Simulation summary

At the r²SCAN+U level, lithium vanadium fluoride (Li₄V₂F₉) (No. 165) shows an energy above the convex hull of 34 meV/atom and a calculated density of 3.32 g/cm³.